| Crystal | Space group | Method | Result |
|---|---|---|---|
| TaMn₂Pt₃ | No. 123 | r2SCAN + spin-orbit coupling | Ta orbital moment for magnetization along [110] -0.008 Bohr magnetons |
| NiPd2Ag | P4/mmm | r2SCAN + spin-orbit coupling | Ni orbital magnetic moment (spin quantization axis along c) 0.080 Bohr magnetons; orbital moment per Ni atom (M ∥ a) 0.073 Bohr magnetons |
| Zr₂Co₂Si | No. 65 | r2SCAN + spin-orbit coupling | Co orbital magnetic moment (spin quantization axis along c) 0.040 Bohr magnetons; Co orbital moment for magnetization along the b axis 0.040 Bohr magnetons |
| NbCoRhPd | No. 47 | r2SCAN + spin-orbit coupling | Nb orbital moment for magnetization along the b axis -0.007 Bohr magnetons; Co orbital moment for magnetization along the b axis 0.059 Bohr magnetons |
| VRu3 | P63/mmc | r2SCAN + spin-orbit coupling | V orbital magnetic moment (spin quantization axis along c) -0.011 Bohr magnetons; orbital moment per V atom (M ∥ a) -0.010 Bohr magnetons |
| MgTaCoIr | No. 216 | r2SCAN + spin-orbit coupling | orbital moment per Co atom (M ∥ a) 0.048 Bohr magnetons |
| CuMnS₂ | No. 160 | r2SCAN + spin-orbit coupling | Cu orbital moment for magnetization along the b axis 0.003 Bohr magnetons |
| Zr4FeSi | P4/mcc | r2SCAN + spin-orbit coupling | Zr orbital magnetic moment (spin quantization axis along c) -0.005 Bohr magnetons; Fe orbital magnetic moment (spin quantization axis along c) 0.040 Bohr magnetons; orbital moment per Fe atom (M ∥ a) 0.037 Bohr magnetons |